| compound | symmetry | system | theory | remark | result |
|---|---|---|---|---|---|
| Sr₂Mn₂O₄Te | Pnma, No. 62 | - | DFT-r2SCAN | - | energy above hull 0.0 meV/atom; cohesive energy 5.03 eV/atom; density 4.97 g/cm³; formation energy with spin-orbit coupling -2.392 eV/atom |
| LuCuS₂ | P3m1, No. 156 | - | DFT-r2SCAN | - | highest polar longitudinal frequency 360 cm-1 |
| NbPd₂Pt₄ | C2/m, No. 12 | - | DFT-r2SCAN | - | energy of formation -0.40 eV/atom |
| AgRuO₃(101̄4) slab | R3̄, No. 148 | Ag termination above RuO, from the bulk band edges | DFT-HSE06 | - | surface ionization energy 6.95 eV |
| I4/mmm La₂BiO₂ (101)/Fm3̄m PbSe (110) | - | - | r2SCAN+rVV10 | this method failed a lab check: work of separation | work of separation 0.67 J/m² |
| La₃ScIn₁₂ | P4/mmm, No. 123 | - | DFT-r2SCAN | - | electrons per atom (filled shells, In 5s) 1.2; band centre from the Fermi level (filled shells, In 5s) -5.19 eV; electrons per atom (filled shells, In 5p) 1.8; band centre from the Fermi level (filled shells, In 5p) -2.71 eV |
| CoInF₅ | C2/c, No. 15 | - | r2SCAN+U | - | quadrupole coupling size (In) 195 MHz; highest NQR line (In) 31.8 MHz |
| CsKTe | F4̄3m, No. 216 | - | r2SCAN+D3(BJ) | - | computed smallest direct gap 2.641 eV |